Within r2SCAN+rVV10, rhombohedral KNaBa2I6 (R3, rhombohedral) is found to have a Na NQCC (absolute value) of 0.075 MHz and a highest nuclear quadrupole resonance frequency of sodium of 0.037 MHz.